Calculated properties

- lithium azide (LiN3) (C2/m): r²SCANh computed bandgap energy 4.95 eV
- La2Rh3Ge (R-3m), ε_biax = -4.5% in the (0001) plane: DFT (r2SCAN) computed bandgap energy 0.00 eV
- CrTi2HfN4 (R3m): PBEsol+DMFT computed bandgap energy 0.00 eV
- C36H24N6O8S4Zn2 (P-1): hybrid DFT (HSE06) computed bandgap energy 3.84 eV